Compound	Symmetry	System	Method	Remark	Result
NaScRuH6	F-43m, no. 216	-	r2SCAN	-	softest optical mode frequency at q = 0 (negative if unstable) 169.3 cm^-1; direction-averaged optical dielectric constant 5.876; polarization-averaged long-wavelength refractive index 2.424; extraordinary minus ordinary refractive index 0.000
BaSr3Ag4In4	Pm, no. 6	-	PET-OMat-S (machine-learned potential)	-	softest optical mode frequency at q = 0 (negative if unstable) 42.96 cm^-1
HfTiGe4	Amm2	-	PBEsol	-	softest optical mode frequency at q = 0 (negative if unstable) 92.84 cm^-1
antifluorite rubidium oxide	Fm-3m, no. 225	-	r2SCAN	-	softest optical mode frequency at q = 0 (negative if unstable) 108.0 cm^-1; direction-averaged lattice contribution to the thermal conductivity at room temperature 2.778 W m⁻¹ K⁻¹; Tr(κ_L)/3 at room temperature with zero isotopic mass variance 2.784 W m⁻¹ K⁻¹
Mn2CSb	P63/mmc, no. 194	on the lattice of Nb2CSb	SevenNet-0 (machine-learned potential)	-	softest optical mode frequency at q = 0 (negative if unstable) -36.51 cm^-1
YNaOS	R-3m, no. 166	-	PBEsol	-	softest optical mode frequency at q = 0 (negative if unstable) 106.4 cm^-1
Y2IrSi	Amm2, no. 38	-	PBEsol	-	softest optical mode frequency at q = 0 (negative if unstable) 91.93 cm^-1
MoRu2Zn	Fm-3m, no. 225	at 10 GPa	HISS	-	softest optical mode frequency at q = 0 (negative if unstable) 174.6 cm^-1
Pb2MgSnTe4	P4mm, no. 99	on the lattice of Pb2CdSnTe4	PBEsol	-	softest optical mode frequency at q = 0 (negative if unstable) 12.39 cm^-1
anatase TiO2	I41/amd	+1.5% shear strain between [001] and [100]	r2SCAN	doubtful: the differences between the cells may be largely numerical noise or rounding	softest optical mode frequency at q = 0 (negative if unstable) 138.2 cm^-1
Zr4AuAlN2	P-6m2	-	HSE06	-	softest optical mode frequency at q = 0 (negative if unstable) 68.08 cm^-1
TaCrC	P3m1	-	PBEsol	-	softest optical mode frequency at q = 0 (negative if unstable) 202.4 cm^-1
NbTa2Mo5	I4/mmm, no. 139	-	PBEsol	-	softest optical mode frequency at q = 0 (negative if unstable) 144.8 cm^-1; e-ph resistivity at room temperature (I ∥ ab) 4.385 micro-ohm cm; ρ_c (phonon-limited, 300 K) 4.358 micro-ohm cm; electron-phonon coupling parameter 0.250; electron mean free path at room temperature 18.35 nm
Sr2AuP	Fm-3m, no. 225	-	r2SCAN	-	softest optical mode frequency at q = 0 (negative if unstable) 75.31 cm^-1; direction-averaged lattice contribution to the thermal conductivity at room temperature 1.486 W m⁻¹ K⁻¹; Tr(κ_L)/3 at room temperature with zero isotopic mass variance 1.488 W m⁻¹ K⁻¹
W3TaSi2C6	P3m1, no. 156	-	MACE-MPA-0 (machine-learned potential)	-	softest optical mode frequency at q = 0 (negative if unstable) -43.48 cm^-1
NiCuAl	Cmcm, no. 63	-1.2% biaxial strain in the (010) plane	PET-OMat-S (machine-learned potential)	-	softest optical mode frequency at q = 0 (negative if unstable) 65.88 cm^-1
BaCaZn2Ge2	P-3m1	-	PBEsol	-	softest optical mode frequency at q = 0 (negative if unstable) 59.27 cm^-1
CsSnGaF6	P1	-	HSE06	doubtful: this method may have relaxed the cell to another structure than the given one	softest optical mode frequency at q = 0 (negative if unstable) 16.84 cm^-1
L12 TiRh3	-	-3% uniaxial strain along [001]	r2SCAN	-	softest optical mode frequency at q = 0 (negative if unstable) 163.0 cm^-1
Ba2IrO4	I4/mmm, no. 139	-1.5% uniaxial strain along [110], other dimensions held	HSE06	-	softest optical mode frequency at q = 0 (negative if unstable) 94.21 cm^-1
CuAlSnSe4	I-4, no. 82	-	PET-OMat-S (machine-learned potential)	-	softest optical mode frequency at q = 0 (negative if unstable) 63.37 cm^-1; direction-averaged lattice contribution to the thermal conductivity at room temperature 3.987 W m⁻¹ K⁻¹; basal-plane (⊥ c) lattice thermal conductivity at room temperature 3.651 W m⁻¹ K⁻¹; lattice contribution to the c-axis thermal conductivity at room temperature 4.658 W m⁻¹ K⁻¹; Tr(κ_L)/3 at room temperature with zero isotopic mass variance 4.044 W m⁻¹ K⁻¹
ZnSbI	Cmcm, no. 63	-	HSE06+D3(BJ)	-	softest optical mode frequency at q = 0 (negative if unstable) 23.50 cm^-1
L-Mg2NF	-	+1% biaxial strain in the (110) plane	PBEsol	-	softest optical mode frequency at q = 0 (negative if unstable) 115.1 cm^-1; direction-averaged lattice contribution to the thermal conductivity at room temperature 13.85 W m⁻¹ K⁻¹; basal-plane (⊥ c) lattice thermal conductivity at room temperature 15.70 W m⁻¹ K⁻¹; lattice contribution to the c-axis thermal conductivity at room temperature 10.14 W m⁻¹ K⁻¹; Tr(κ_L)/3 at room temperature with zero isotopic mass variance 14.10 W m⁻¹ K⁻¹
ScInAl2N4	R-3m, no. 166	at 5 GPa	r2SCAN	-	softest optical mode frequency at q = 0 (negative if unstable) 125.0 cm^-1; basal-plane (⊥ c) lattice thermal conductivity at room temperature 16.66 W m⁻¹ K⁻¹